compound, space group, case, theory, remark, electron band mass [m0]
RbNaPdC2, P3m1, -, PBEsol, -, 0.34
La3Au3Bi2AsH3, "R3, No. 146", -, TASK, -, 0.61
MgZnCo4S8, "F-43m, No. 216", -, r2SCAN, -, 0.84
thallium(I) iodate, "R3m, No. 160", -, r2SCAN, -, 0.54
Rb2HgSnSe4, "I-42m, No. 121", -, PBEsol, -, 0.22
Sc(NH3)Br3, "P-1, No. 2", -, r2SCAN+rVV10, -, 6.60
CaY4S7, Cm, -, r2SCAN, -, 0.65
K2SrCdF6, "P2_1/c, No. 14", -, r2SCAN, -, 0.59
Al3BAs3Sb, "Amm2, No. 38", -, LAK, doubtful, 0.22
C10H6Te2, P-1, -1.2% biaxial strain in the (001) plane, HSE06+D3, -, 1.67
SrPbO2, Pmmn, -, r2SCAN+rVV10, doubtful, 0.93
TbP5O14, "P2_1/c, No. 14", -, r2SCAN, -, 0.55
LiBaMnO3, "Cmcm, No. 63", -, r2SCAN+U, -, 1.80
MgSnO2, "Pmn2_1, No. 31", lattice fixed to that of CdSnO2, PBEsol+D3, doubtful, 0.59
Ge2ON2, "Cmc2_1, No. 36", -, r2SCAN, -, 0.32
Bi2MgMnO6, "P2_1/c, No. 14", -, r2SCAN+U, -, 1.00